Simulation summary

[r²SCAN+rVV10 with HSE06 band edges] InP (100) (F-43m) on CdS (100) (F-43m), coincidence cell 2 (remark: this method missed its lab check): conduction band offset Ec(InP) − Ec(CdS) = -0.12 eV [expt.: the interface of InP with CdS: conduction band offset 0.3 eV (in size, (100) face, crystalline CdS on InP(100), photoemission)]